When CdIn2Sn (space group P4/mmm) is calculated with r2SCAN, the charge-current spin polarization Pj (majority spin positive) is 0.00 %, the smallest principal plasma frequency is 9.21 eV, the largest principal plasma frequency is 9.51 eV, the ρλ is 8.3 10⁻¹⁶ Ω m², the ρ × λ (best axis) is 8.1 10⁻¹⁶ Ω m² and the (ρλ)_max (worst axis) is 8.4 10⁻¹⁶ Ω m².